Computed values

Within r²SCAN+rVV10, Nb6HfC [I4/mmm] is found to have a ρ_calc of 9.23 g/cc, a decomposition energy (negative if stable) of 59 meV per atom, a crystal binding energy relative to isolated atoms of 7.10 eV atom⁻¹ and a DOS at the Fermi level of 0.98 per eV per atom.
Within r²SCAN, MgFeB4 [Pbam] is found to have a ρ_calc of 4.04 g/cc, a crystal binding energy relative to isolated atoms of 5.40 eV atom⁻¹ and a DOS at the Fermi level of 0.014 per eV per atom.
In the lab, IrNb (L1_0, P4/mmm) shows a density of 15.2 g/cm³. IrNb [Pnma] was studied in r²SCAN, where its ρ_calc equals 14.16 g/cc, its crystal binding energy relative to isolated atoms equals 7.34 eV atom⁻¹ and its DOS at the Fermi level equals 0.567 per eV per atom.
Within r²SCAN+U, U4K3O13 [I4mm] is found to have a ρ_calc of 6.98 g/cc and a decomposition energy (negative if stable) of 128 meV per atom.